Computed values

crystal  space group  method  result
Nb-Au compound Nb₄Au  Fmmm, orthorhombic  r²SCAN  average atomic basin volume of niobium from Bader analysis 17.2 Å³; average atomic basin volume of gold from Bader analysis 19.9 Å³
Li₃TeS₃Br  R3m, rhombohedral  r²SCAN  average atomic basin volume of lithium from Bader analysis 3.9 Å³; average atomic basin volume of tellurium from Bader analysis 29.1 Å³; average atomic basin volume of sulfur from Bader analysis 36.8 Å³; average atomic basin volume of bromine from Bader analysis 39.5 Å³
Ba-Ag-Ga compound BaAg₆Ga₂  P4/mmm, tetragonal  r²SCAN  average atomic basin volume of barium from Bader analysis 26.6 Å³; average atomic basin volume of silver from Bader analysis 19.9 Å³; average atomic basin volume of gallium from Bader analysis 20.5 Å³
Hf-Nb-Rh compound Hf₃NbRh₂  P4/mmm, tetragonal  r²SCAN  average atomic basin volume of hafnium from Bader analysis 14.7 Å³; average atomic basin volume of niobium from Bader analysis 20.9 Å³; average atomic basin volume of rhodium from Bader analysis 21.5 Å³
SmYbSe₃ (samarium ytterbium selenide)  Cmcm, orthorhombic  r²SCAN+rVV10  average atomic basin volume of samarium from Bader analysis 18.5 Å³; average atomic basin volume of ytterbium from Bader analysis 15.1 Å³; average atomic basin volume of selenium from Bader analysis 31.6 Å³
YRhO₃ (yttrium rhodium oxide)  Pnma, orthorhombic  r²SCAN  average atomic basin volume of yttrium from Bader analysis 11.7 Å³; average atomic basin volume of rhodium from Bader analysis 11.7 Å³; average atomic basin volume of oxygen from Bader analysis 11.2 Å³
LaGaOSe₂  Pca2₁, orthorhombic  r²SCAN  average atomic basin volume of lanthanum from Bader analysis 20.2 Å³; average atomic basin volume of gallium from Bader analysis 13.7 Å³; average atomic basin volume of oxygen from Bader analysis 13.6 Å³; average atomic basin volume of selenium from Bader analysis 31.4 Å³
CoSb₂O₆  P321, trigonal  r²SCAN+U  average atomic basin volume of cobalt from Bader analysis 8.5 Å³; average atomic basin volume of antimony from Bader analysis 9.0 Å³; average atomic basin volume of oxygen from Bader analysis 12.0 Å³
Nb-Ru-Al compound Nb₆RuAl  Pm3̄, cubic  r²SCAN  average atomic basin volume of niobium from Bader analysis 16.7 Å³; average atomic basin volume of ruthenium from Bader analysis 21.4 Å³; average atomic basin volume of aluminum from Bader analysis 15.4 Å³
Fe2Ni3Ir2  C2/m  r²SCAN  average atomic basin volume of iron from Bader analysis 9.8 Å³; average atomic basin volume of nickel from Bader analysis 11.0 Å³; average atomic basin volume of iridium from Bader analysis 16.3 Å³
HfNbFeSi₂ (hafnium niobium iron silicide)  C2/m, monoclinic  r²SCAN  average atomic basin volume of hafnium from Bader analysis 13.1 Å³; average atomic basin volume of niobium from Bader analysis 15.8 Å³; average atomic basin volume of iron from Bader analysis 13.2 Å³; average atomic basin volume of silicon from Bader analysis 16.3 Å³
Ca-Ag-Au compound CaAg₂Au₉  R3̄m, rhombohedral  r²SCAN  average atomic basin volume of calcium from Bader analysis 14.6 Å³; average atomic basin volume of silver from Bader analysis 19.4 Å³; average atomic basin volume of gold from Bader analysis 20.5 Å³
La₅As₄Te  Immm, orthorhombic  r²SCAN+rVV10  average atomic basin volume of lanthanum from Bader analysis 23.3 Å³; average atomic basin volume of arsenic from Bader analysis 36.3 Å³; average atomic basin volume of tellurium from Bader analysis 40.6 Å³
Ti-Ni-Rh compound Ti₂Ni₉Rh  P4/mmm, tetragonal  r²SCAN  average atomic basin volume of titanium from Bader analysis 8.8 Å³; average atomic basin volume of nickel from Bader analysis 11.7 Å³; average atomic basin volume of rhodium from Bader analysis 14.5 Å³
La-Ir-Au-Zn compound La₂IrAuZn₄  Amm2, orthorhombic  r²SCAN  average atomic basin volume of lanthanum from Bader analysis 21.8 Å³; average atomic basin volume of iridium from Bader analysis 24.8 Å³; average atomic basin volume of gold from Bader analysis 24.5 Å³; average atomic basin volume of zinc from Bader analysis 17.0 Å³
Mg-Pd-Ga compound Mg₂PdGa₆  C2/m, monoclinic  r²SCAN  average atomic basin volume of magnesium from Bader analysis 7.1 Å³; average atomic basin volume of palladium from Bader analysis 24.7 Å³; average atomic basin volume of gallium from Bader analysis 19.8 Å³
Ba₃InGa₂O₈ (barium indium gallium oxide)  C2/m, monoclinic  r²SCAN  average atomic basin volume of barium from Bader analysis 23.9 Å³; average atomic basin volume of indium from Bader analysis 11.2 Å³; average atomic basin volume of gallium from Bader analysis 8.7 Å³; average atomic basin volume of oxygen from Bader analysis 15.1 Å³
Nb-W-Sn compound Nb₁₂WSn₃  Pmmm, orthorhombic  r²SCAN  average atomic basin volume of niobium from Bader analysis 17.0 Å³; average atomic basin volume of tungsten from Bader analysis 22.0 Å³; average atomic basin volume of tin from Bader analysis 22.5 Å³
La-Ag-Bi compound La₅Ag₂Bi  I4/mcm, tetragonal  r²SCAN  average atomic basin volume of lanthanum from Bader analysis 29.0 Å³; average atomic basin volume of silver from Bader analysis 32.9 Å³; average atomic basin volume of bismuth from Bader analysis 44.9 Å³
Nb-Mn-Rh compound Nb₂MnRh₉  P4/mmm, tetragonal  r²SCAN  average atomic basin volume of niobium from Bader analysis 11.8 Å³; average atomic basin volume of manganese from Bader analysis 10.2 Å³; average atomic basin volume of rhodium from Bader analysis 15.2 Å³
In-Sn-Bi compound In₂SnBi  P4/mmm, tetragonal  r²SCAN+rVV10  average atomic basin volume of indium from Bader analysis 25.2 Å³; average atomic basin volume of tin from Bader analysis 28.8 Å³; average atomic basin volume of bismuth from Bader analysis 31.3 Å³
Ti-Pt-Ga compound Ti₆Pt₅Ga  C2/m, monoclinic  r²SCAN  average atomic basin volume of titanium from Bader analysis 10.1 Å³; average atomic basin volume of platinum from Bader analysis 21.6 Å³; average atomic basin volume of gallium from Bader analysis 16.4 Å³
Mn3Co4Al  I4/mmm  r²SCAN  average atomic basin volume of manganese from Bader analysis 10.5 Å³; average atomic basin volume of cobalt from Bader analysis 13.6 Å³; average atomic basin volume of aluminum from Bader analysis 5.5 Å³
Ba-Ga-Bi compound BaGaBi₃  Pmn2₁, orthorhombic  r²SCAN+rVV10  average atomic basin volume of barium from Bader analysis 29.6 Å³; average atomic basin volume of gallium from Bader analysis 22.8 Å³; average atomic basin volume of bismuth from Bader analysis 38.2 Å³
BaGa2O4  Cmc21  r²SCAN  average atomic basin volume of barium from Bader analysis 24.6 Å³; average atomic basin volume of gallium from Bader analysis 8.9 Å³; average atomic basin volume of oxygen from Bader analysis 16.1 Å³
Ag2ZnBr4  I-42m  r²SCAN+rVV10  average atomic basin volume of silver from Bader analysis 24.5 Å³; average atomic basin volume of zinc from Bader analysis 13.8 Å³; average atomic basin volume of bromine from Bader analysis 35.2 Å³
Ti-Co-Al compound Ti₄Co₂Al₅  P2/m, monoclinic  r²SCAN  average atomic basin volume of titanium from Bader analysis 11.0 Å³; average atomic basin volume of cobalt from Bader analysis 18.1 Å³; average atomic basin volume of aluminum from Bader analysis 17.6 Å³
Cd₃PCl₃  Pnma, orthorhombic  r²SCAN+rVV10  average atomic basin volume of cadmium from Bader analysis 20.5 Å³; average atomic basin volume of phosphorus from Bader analysis 27.2 Å³; average atomic basin volume of chlorine from Bader analysis 29.8 Å³
Sc2Zr2BiSb  I4mm  r²SCAN  average atomic basin volume of scandium from Bader analysis 13.5 Å³; average atomic basin volume of zirconium from Bader analysis 20.2 Å³; average atomic basin volume of bismuth from Bader analysis 37.9 Å³; average atomic basin volume of antimony from Bader analysis 36.7 Å³
Ta-Mo-Mn compound Ta₃MoMn₂  P4/mmm, tetragonal  r²SCAN  average atomic basin volume of tantalum from Bader analysis 14.9 Å³; average atomic basin volume of molybdenum from Bader analysis 17.1 Å³; average atomic basin volume of manganese from Bader analysis 14.2 Å³
C₆H₆MnN₄S₂  P2₁/c, monoclinic  r²SCAN+rVV10  average atomic basin volume of manganese from Bader analysis 10.3 Å³; average atomic basin volume of carbon from Bader analysis 10.3 Å³; average atomic basin volume of nitrogen from Bader analysis 18.8 Å³; average atomic basin volume of hydrogen from Bader analysis 6.2 Å³; average atomic basin volume of sulfur from Bader analysis 30.6 Å³
LaGd₃O₄Cl₄  Amm2, orthorhombic  r²SCAN  average atomic basin volume of lanthanum from Bader analysis 18.4 Å³; average atomic basin volume of gadolinium from Bader analysis 15.3 Å³; average atomic basin volume of oxygen from Bader analysis 12.3 Å³; average atomic basin volume of chlorine from Bader analysis 25.7 Å³